Crystal  Symmetry  System  Theory  Result
HP3-silicon disulfide  -  antisite S on the Si sublattice (SSi)  r2SCAN with HSE06 band edges  unpaired-spin count for q = +2 0.00; unpaired-spin count for q = +1 1; unpaired-spin count for q = 0 0.00; unpaired-spin count for q = -1 1; unpaired-spin count for q = -2 0.00; unpaired-spin count for q = -4 0.00
La4Al2O9  P21/c  La on Al's site, site 4e at 0.15 0.19 0.62, in the growth that favours it most  r2SCAN with HSE06 band edges  formation energy at the VBM for charge state +2 0.06 eV; formation energy at the VBM for charge state +1 0.87 eV; formation energy at the VBM for charge state 0 1.93 eV; formation energy at the VBM for charge state -1 6.89 eV; formation energy at the VBM for charge state -2 12.30 eV; formation energy at the VBM for charge state -3 17.85 eV